Calculated properties

compound	symmetry	system	method	remark	result	expt.
bilayer ZrTe₃	-	-	r²SCAN+rVV10	-	interlayer normal stiffness 53.7 GPa/nm; shear stiffness per unit area 13.7 GPa/nm; vdW gap between facing atomic planes 3.31 Å	-
Rh₀.₇₄₆Co₀.₂₅₄	Fm3̄m	randomly mixed alloy	r²SCAN	-	mean absolute spin magnetic moment within Rh atomic spheres 0.38 μ_B; mean absolute spin magnetic moment within Co atomic spheres 2.21 μ_B	-
Ga₃Ca₄LiN₆	Im3̄m	-	SOGGA11-X	-	average volume per atom 16.3 Å³ per atom	-
MgZr3N	Pm-3m	-	r²SCAN	-	main component Vzz of the EFG tensor at Mg 0.00 ×10²¹ V/m²; main component Vzz of the EFG tensor at Zr -14.4 ×10²¹ V/m²; Zr quadrupolar asymmetry parameter ηQ 0.00; magnitude of CQ(Zr) 61.3 MHz; highest NQR transition frequency for Zr 18.4 MHz; main component Vzz of the EFG tensor at N 0.00 ×10²¹ V/m²	-
K2InCl4F	P4/mmm	-	r²SCAN+rVV10	-	average volume of potassium atoms by Bader partitioning 21.4 Å^3; average volume of indium atoms by Bader partitioning 12.4 Å^3; average volume of chlorine atoms by Bader partitioning 32.8 Å^3; average volume of fluorine atoms by Bader partitioning 15.4 Å^3	-
In6Ga2P2As5Te	Cm	close pair	r²SCAN	-	shortest Te···Te pair distance d_min 4.060 Å	-
Cu₄Pt₃Ti₂	C2/m	-	r²SCAN	-	unscreened intraband plasma energy 3.72 eV; minimum unscreened plasma energy over polarizations 3.08 eV; lowest plasmon excitation energy 12.83 eV; solar absorptance of an opaque sample 43 %; daylight transmittance of a 10 nm film 14 %; spectral width of the hyperbolic regime 0.00 eV	-
Mg2Zn15Al2	R-3m	-	r²SCAN	-	product of resistivity and electron mean free path along the least favourable axis 15.2 ×10⁻¹⁶ Ω m²	-
GaTi₂ScC	P4/mmm	-	r²SCAN	-	imaginary dielectric function ε2 (interband only) at 0.5 eV 4.5; imaginary dielectric function ε2 (interband only) at 0.75 eV 8.0; imaginary dielectric function ε2 (interband only) at 1 eV 10; imaginary dielectric function ε2 (interband only) at 1.25 eV 12; imaginary dielectric function ε2 (interband only) at 1.5 eV 13; imaginary dielectric function ε2 (interband only) at 2 eV 22	-
Ni4Ge3Si	P21/m	(100) surface, ending in 2 Ge over Ni and, on the other side, ending in GeSi over 4 Ni	r²SCAN	-	average surface formation energy 2.05 J/m²; average tensile surface stress (τ11 + τ22)/2 2.2 N/m	-
Ba2Au3Zn	Fmmm	-	r²SCAN	-	C_abs/V of a small sphere in water (400–700 nm) 30 μm²/μm³; C_abs/V of a small sphere in water (700–1350 nm) 10 μm²/μm³	-
ScY₂LaAs₄	P2/m	-	r²SCAN+rVV10	-	intensity reflection coefficient at 450 nm 37 %; intensity reflection coefficient at 550 nm 37 %; intensity reflection coefficient at 633 nm 37 %; intensity reflection coefficient at 650 nm 38 %	-
UN2	Fm-3m	holes	HSE06 + SOC	-	thermopower at 300 K for a doping level of 1e+18 cm⁻³ 694 μV/K; thermopower at 300 K for a doping level of 1e+19 cm⁻³ 496 μV/K; thermopower at 300 K for a doping level of 1e+20 cm⁻³ 300 μV/K; thermopower at 300 K for a doping level of 1e+21 cm⁻³ 126 μV/K	-
ZnNi₂O₅	Pmmn	-	HSE06	-	largest magnitude of the magnetisation integrated over one Ni-centred atomic sphere 1.39 μ_B; largest magnitude of the magnetisation integrated over one O-centred atomic sphere 0.39 μ_B	-
PaScTe₄	C2/m	-	r²SCAN+rVV10	-	monolayer electron affinity 4.82 eV; out-of-plane distance between a layer's outermost nuclei 3.50 Å; strain ε of the layer when freed from the bulk 0.2 %; center-to-center distance between adjacent layers in the bulk 6.75 Å; distance of closest approach between atoms of different layers 4.03 Å	-
ZnInCsSe₂	Cmme	-	MACE-MPA-0 (machine-learned potential)	-	lowest ω_opt(Γ) (< 0 if imaginary) -40.61 cm^-1	-
PdCd₂Cl₈	C2/m	-	r²SCAN+rVV10 shifted to the HSE06 gap	-	refractive index n (λ → ∞) 2.29; electronic dielectric constant 5.22; RI at 589 nm 2.88; optical anisotropy Δn in the long-wavelength limit 0.382; optical birefringence at 589 nm 1.041; lowest photon energy with direct absorption coefficient α_dir ≥ 1 μm⁻¹ 2.31 eV	-
Al₂FeGe	Immm	-	r²SCAN	-	density 4.60 g/cm^3; atomisation energy per atom 3.96 eV atom⁻¹; DOS at EF 0.384 per eV per atom	-
HfCr₂K₃Se₆	C2/m	-	r²SCAN+rVV10	-	site-projected magnetic moment of Cr 3.32 μ_B; site-projected magnetic moment of Hf 0.06 μ_B	-
PuCoPb₂O₈	P2/m	-	r²SCAN	-	splitting between the top valence band and the next same-spin band 0.08 eV	-
Ba3CaIr2O9	P-3m1	-	r²SCAN	-	√⟨u²⟩ per Cartesian component for Ba at 298 K 0.082 Å; √⟨u²⟩ per Cartesian component for Ca at 298 K 0.065 Å; √⟨u²⟩ per Cartesian component for Ir at 298 K 0.052 Å; √⟨u²⟩ per Cartesian component for O at 298 K 0.092 Å	-
trigonal NbLiO₃	-	-	r²SCAN	-	convex hull distance ΔE_hull 0.0 meV per atom; atomisation energy per atom 6.10 eV atom⁻¹; density 4.64 g/cm^3	density = 4700 kg/m³ (single crystal, trigonal 3m)
ScCuO2	-	(11-20) film, about 10 Å thick, with Y for the outermost Sc	optPBE-vdW	-	computed minimum vertical band gap 1.759 eV	-
(110) HgCu₂GeSeS₃ surface	Cm	-	r²SCAN	-	γ_surf 0.42 J/m²	-
trirutile Ta₂MgO₆	-	(001) biaxial strain, ε = +3%	PBEsol	-	low-frequency dielectric constant 37.3	unstrained Ta2MgO6 (P42/mnm): static permittivity = 28 (ceramic, 298 K)
BaZn2Ga	Amm2	-	r²SCAN	-	NN Zn–Zn separation 2.50 Å; minimum Zn–Ga interatomic distance 2.56 Å; minimum Ba–Zn interatomic distance 3.42 Å	-
D022 Al₃Nb	-	substitutional As on the Nb site (As_Nb), dopant: As, 20%	r²SCAN	-	unit-cell parameter a 3.865 Å; c lattice constant 8.687 Å; average distance from the impurity site to the 12 nearest atoms 2.940 Å; ΔV/V (per-atom volumes) 2.930 %	-
BiIn₂NaI₆	R3	-	optB86b-vdW	doubtful: it includes the strain energy of another functional's geometry	heat of formation -0.88 eV atom⁻¹	-
Ti₂GaN(101̄1)/calcium telluride (100) stack	-	-	r²SCAN+rVV10	-	shortest interatomic distance across the interface 2.90 Å; interface dipole potential 0.90 eV	-
amorphous Al2O3	-	Mn on Al's site, mean over sites	HSE06	this method failed its lab check; a learned potential made the glass; often metastable; the carrier often lies away from the defect	double donor level (2+/1+) above Ev 0.03 eV; double donor level (2+/1+) below Ec 5.43 eV	-
MgLaKS₃	Pnma	-	r²SCAN+rVV10	-	centroid of the occupied S 3p PDOS (E_VBM = 0) -1.47 eV	-
Zn₄IrRhSi₂	P6̄m2	-	r²SCAN	-	perceptual lightness L* 71; a* 4; CIELAB b* -2; C* 4	-